r²SCAN+U run on TlMnAlF6 [Imma] finished: magnetic moment = 0.00 μB per formula unit
DFT (r2SCAN) run on NaCl-type LaN finished: total magnetic moment per formula unit = 0.00 μB